Calculated properties

* TaO in No. 166: TPSS volume of the unit cell (hexagonal axes, 6 atoms) 66.57 Å³
* Cr<sub>3</sub>CoAs<sub>4</sub> in No. 10: r²SCAN volume of the unit cell 127.5 Å³, number of formula units Z 1, volume per atom 15.94 Å³
* K<sub>3</sub>RbF<sub>8</sub> in No. 71: PBEsol volume of the unit cell (24 atoms) 407.3 Å³
* Al3BS6 in P1: r²SCAN volume of the unit cell (10 atoms) 197.6 Å³
* AlB2-type ZrB<sub>2</sub>: BEEF-vdW volume of the unit cell 30.84 Å³, number of formula units Z 1, volume per atom 10.28 Å³
* Nb<sub>10</sub>O<sub>23</sub> in No. 12: r²SCAN volume of the unit cell 910.1 Å³, number of atoms in the cell 66
* LiNbAs in No. 62: r²SCAN volume of the unit cell (12 atoms) 182.0 Å³
* RbNa2Au3P2 in R-3m: r2SCAN+rVV10 volume of the unit cell (hexagonal axes, 24 atoms) 558.0 Å³, volume per atom 23.25 Å³
* ZrTi2PdNi3P4 in Pm: CHGNet 0.3.0 (machine-learned potential) volume of the unit cell 158.2 Å³, number of formula units Z 1
* ZrIrGe in Pnma: r²SCAN volume of the unit cell (12 atoms) 201.3 Å³, volume per atom 16.78 Å³
* C<sub>7</sub>N<sub>2</sub>S<sub>2</sub>F<sub>5</sub> in No. 15: r2SCAN+D4 volume of the unit cell (128 atoms) 1699 Å³
* GdCuAs2 in P4/nmm: MACE-MPA-0 (machine-learned potential) volume of the unit cell (8 atoms) 154.9 Å³
* NiGa<sub>2</sub>Se<sub>4</sub> in No. 121: PET-OMat-S (machine-learned potential) volume of the unit cell (14 atoms) 338.7 Å³
* L12 MnPt3 in Pm-3m: PBEsol volume of the unit cell 58.04 Å³, number of formula units Z 1, volume per atom 14.51 Å³
* Ti<sub>2</sub>MoSb in No. 123: MACE-MPA-0 (machine-learned potential) volume of the unit cell 68.36 Å³, number of atoms in the cell 4
* LaIrCoO<sub>6</sub> in No. 149: MACE-MPA-0 (machine-learned potential) volume of the unit cell 118.1 Å³, number of formula units Z 1, volume per atom 13.13 Å³
* NiCoScF7 in P21/c: r2SCAN+U volume of the unit cell 888.0 Å³, number of formula units Z 8, volume per atom 11.10 Å³
* MnCo5 in P-62m: r²SCAN (remark: doubtful) volume of the unit cell 67.50 Å³, number of formula units Z 1
* Bi2O2Te in I4/mmm: r²SCAN volume of the unit cell 203.5 Å³, number of formula units Z 2, volume per atom 20.35 Å³
* Fe<sub>3</sub>Al<sub>4</sub> in No. 139: r²SCAN volume of the unit cell 177.2 Å³, number of formula units Z 2, volume per atom 12.66 Å³
* MgCd<sub>2</sub>Hg<sub>2</sub>Te<sub>5</sub> in No. 44: r²SCAN volume of the unit cell 701.6 Å³, number of atoms in the cell 20
* USb in No. 166: r2SCAN+rVV10 volume of the unit cell (hexagonal axes) 185.8 Å³, number of formula units Z 3
* Sc<sub>3</sub>Fe<sub>4</sub>IrC<sub>2</sub> in No. 127: PBE volume of the unit cell 248.0 Å³, number of formula units Z 2
* Sc<sub>3</sub>AgGa<sub>3</sub> in No. 12: r²SCAN volume of the unit cell 544.0 Å³, number of formula units Z 4, volume per atom 19.43 Å³
* SrSeF<sub>6</sub> in No. 12: PBEsol (remark: doubtful) volume of the unit cell (16 atoms) 309.3 Å³
* BaMgSnTe<sub>3</sub> in No. 11: r2SCAN+rVV10 volume of the unit cell 441.1 Å³, number of formula units Z 2, volume per atom 36.76 Å³
* NiAg2Zn3 in P4/mmm: SevenNet-0 (machine-learned potential) volume of the unit cell (6 atoms) 88.75 Å³, volume per atom 14.79 Å³
* BaTm<sub>2</sub>ZnO<sub>5</sub> in No. 62: HSE06 volume of the unit cell 478.8 Å³, number of atoms in the cell 36
* MgCdSn<sub>2</sub>Sb<sub>4</sub> in No. 82: PET-OMat-S+D3(BJ) (machine-learned potential) volume of the unit cell 552.4 Å³, number of atoms in the cell 16
* Pt3Te5Se in R3: vdW-DF-cx volume of the unit cell (hexagonal axes, 27 atoms) 641.2 Å³, volume per atom 23.75 Å³
* Ra<sub>2</sub>YGaTe<sub>5</sub> in No. 2: r²SCAN volume of the unit cell 684.0 Å³, number of atoms in the cell 18
* WPt<sub>4</sub> in No. 87: HSE03 volume of the unit cell 150.9 Å³, number of atoms in the cell 10, volume per atom 15.09 Å³